{"formula": "non-crystalline GeAsS (atomic ratio Ge:As:S = 21:20:59)", "xc": "r²SCAN+rVV10", "remark": "a learned potential made the glass", "density d [g/cm³]": 3.01}
{"formula": "Zr3InN", "sg": "R-3c", "xc": "r²SCAN", "remark": "elastically unstable", "ρ_calc [g/cm³]": 7.29}
{"formula": "K2PaF7", "sg": "No. 15", "xc": "r²SCAN+rVV10", "ρ_calc [g/cm³]": 4.95, "ΔE vs. competing phases [meV/atom]": -22, "atomization energy per atom [eV/atom]": 5.29}
{"formula": "PdAuAg2Si6", "sg": "No. 3", "xc": "r²SCAN", "ρ_calc [g/cm³]": 6.759, "mean nearest-neighbor separation [Å]": 2.467, "lattice parameter along the a axis [Å]": 5.474, "b lattice parameter [Å]": 5.701, "c [Å]": 6.031, "β (conventional cell) [deg]": 116.2}
{"formula": "MgPdP", "sg": "P-62m", "xc": "r²SCAN", "ρ_calc [g/cm³]": 5.75}
{"formula": "Mn2RhGe", "sg": "No. 216", "xc": "r²SCAN", "remark": "elastically unstable", "ρ_calc [g/cm³]": 8.48}
{"formula": "WC-type VN", "sg": "No. 187", "measured": "VN (cubic, Fm-3m): density = 6.11 g/cm³; VN (rock-salt, Fm-3m): cohesive energy = 6.25 eV per atom", "xc": "r²SCAN", "ρ_calc [g/cm³]": 6.36, "ΔE vs. competing phases [meV/atom]": -188, "atomization energy per atom [eV/atom]": 6.09, "total DOS at the Fermi energy [per eV per atom]": 0.10}
{"formula": "amorphous Bi55Pb27Si18 oxide", "xc": "r²SCAN+rVV10", "remark": "a learned potential made the glass", "volumetric mass density [g/cm³]": 7.617, "modulus of elasticity [GPa]": 41.257, "mean cationic coordination number ⟨CN⟩": 4.658, "mean bond length [Å]": 2.198, "ΔEf [eV/atom]": -1.663}
{"formula": "Ag3NiPd3O8", "sg": "No. 12", "xc": "r²SCAN+U", "remark": "elastically unstable", "ρ_calc [g/cm³]": 7.46}
{"formula": "non-crystalline Si26.5Zr7.7Mg6.5O27.9N31.4", "xc": "r²SCAN+rVV10", "remark": "a learned potential made the glass", "volumetric mass density [g/cm³]": 3.422, "modulus of elasticity [GPa]": 151.537, "mean cationic coordination number ⟨CN⟩": 4.480, "mean bond length [Å]": 1.887, "ΔEf [eV/atom]": -2.040}
{"formula": "Ru5Os4Ga3Al3Si9", "sg": "No. 2", "xc": "r²SCAN", "ρ_calc [g/cm³]": 8.88, "atomization energy per atom [eV/atom]": 5.78}
{"formula": "Ca2LaCu", "sg": "No. 99", "xc": "r²SCAN", "ρ_calc [g/cm³]": 3.61}
{"formula": "non-crystalline Si14.3Zn13.5B12O60.2", "xc": "r²SCAN+rVV10", "remark": "a learned potential made the glass", "volumetric mass density [g/cm³]": 3.063, "modulus of elasticity [GPa]": 59.414, "mean cationic coordination number ⟨CN⟩": 3.795, "mean bond length [Å]": 1.699, "ΔEf [eV/atom]": -2.438}
{"formula": "Pd3Ag", "sg": "No. 194", "xc": "r²SCAN", "ρ_calc [g/cm³]": 11.47, "atomization energy per atom [eV/atom]": 3.81, "total DOS at the Fermi energy [per eV per atom]": 0.99}
{"formula": "Hf10Ga4Sn3N", "sg": "No. 157", "case": "ISPIN = 1", "xc": "r²SCAN", "ρ_calc [g/cm³]": 11.68, "atomization energy per atom [eV/atom]": 5.58, "total DOS at the Fermi energy [per eV per atom]": 0.414}
{"formula": "amorphous As16Se53Te31", "xc": "r²SCAN+rVV10", "volumetric mass density [g/cm³]": 4.925, "modulus of elasticity [GPa]": 16.089, "average number of nearest neighbors per atom": 2.257, "mean bond length [Å]": 2.541}
{"formula": "K2Zn3Sb3", "sg": "No. 193", "xc": "r²SCAN+rVV10", "ρ_calc [g/cm³]": 3.87, "ΔE vs. competing phases [meV/atom]": 156, "atomization energy per atom [eV/atom]": 2.14, "total DOS at the Fermi energy [per eV per atom]": 0.62}
{"formula": "NbNi2Ru", "sg": "No. 123", "xc": "r²SCAN", "ρ_calc [g/cm³]": 10}
{"formula": "NaMn3V4O12", "sg": "No. 12", "xc": "r²SCAN+U", "ρ_calc [g/cm³]": 4.87}
{"formula": "Pd2Au5AgHg", "sg": "No. 2", "case": "ordered P-1 structure with 100% unlike-atom pairs", "xc": "r²SCAN", "ρ_calc [g/cm³]": 16.09, "mean nearest-neighbor separation [Å]": 2.853, "lattice parameter along the a axis [Å]": 5.035, "b lattice parameter [Å]": 7.655, "c [Å]": 8.729}
{"formula": "Sc10Ti13N27", "sg": "No. 8", "xc": "r²SCAN", "ρ_calc [g/cm³]": 4.39, "ΔE vs. competing phases [meV/atom]": 51, "atomization energy per atom [eV/atom]": 6.47, "total DOS at the Fermi energy [per eV per atom]": 0.08}
{"formula": "Mn9Co8NiAl18", "sg": "No. 12", "xc": "r²SCAN", "ρ_calc [g/cm³]": 5.59, "ΔE vs. competing phases [meV/atom]": 19, "atomization energy per atom [eV/atom]": 4.20, "total DOS at the Fermi energy [per eV per atom]": 0.34}
{"formula": "MoGaAl", "sg": "I41md", "xc": "HSE", "ρ_calc [g/cm³]": 7.15, "ΔE vs. competing phases [meV/atom]": -4}
{"formula": "non-crystalline Sn22.1In13.5O64.4", "xc": "r²SCAN+rVV10", "remark": "a learned potential made the glass", "volumetric mass density [g/cm³]": 6.744, "modulus of elasticity [GPa]": 119.388, "mean cationic coordination number ⟨CN⟩": 5.859, "mean bond length [Å]": 2.104, "ΔEf [eV/atom]": -1.766}
{"formula": "Mg2WSe4", "sg": "No. 8", "xc": "r²SCAN+rVV10", "ρ_calc [g/cm³]": 6.00, "ΔE vs. competing phases [meV/atom]": 60, "atomization energy per atom [eV/atom]": 4.31}
{"formula": "a-ZrSi (atomic ratio Zr:Si = 64:36)", "xc": "r²SCAN", "remark": "a learned potential made the glass", "density d [g/cm³]": 5.75}
{"formula": "amorphous Ge44Te24S18Se14", "xc": "r²SCAN+rVV10", "remark": "a learned potential made the glass", "volumetric mass density [g/cm³]": 4.674, "modulus of elasticity [GPa]": 28.1, "average number of nearest neighbors per atom": 2.85, "mean bond length [Å]": 2.499, "ΔEf [eV/atom]": -0.0883}
{"formula": "Y2Pd12BiAs", "sg": "No. 139", "xc": "r²SCAN", "ρ_calc [g/cm³]": 10.75, "mean nearest-neighbor separation [Å]": 2.745, "lattice parameter along the a axis [Å]": 8.036, "c [Å]": 8.322, "average distance from the As site to its 12 nearest neighbors [Å]": 2.819}
{"formula": "non-crystalline AgGeTeS (atomic ratio Ag:Ge:Te:S = 15:9:56:20)", "xc": "r²SCAN+rVV10", "remark": "a learned potential made the glass", "density d [g/cm³]": 5.63}
{"formula": "NiZrSnO6", "sg": "No. 150", "xc": "r²SCAN+U+rVV10", "ρ_calc [g/cm³]": 6.15, "ΔE vs. competing phases [meV/atom]": 99}
{"formula": "Cs2K5Au3", "sg": "No. 36", "xc": "r²SCAN+rVV10", "ρ_calc [g/cm³]": 4.01, "ΔE vs. competing phases [meV/atom]": 51, "atomization energy per atom [eV/atom]": 1.90, "total DOS at the Fermi energy [per eV per atom]": 0.60}
{"formula": "InSbSe4", "sg": "C2/m", "xc": "GGA-PBEsol", "ρ_calc [g/cm³]": 6.295, "mean nearest-neighbor separation [Å]": 2.738, "lattice parameter along the a axis [Å]": 12.44, "b lattice parameter [Å]": 3.899, "c [Å]": 6.803, "β (conventional cell) [deg]": 118.0}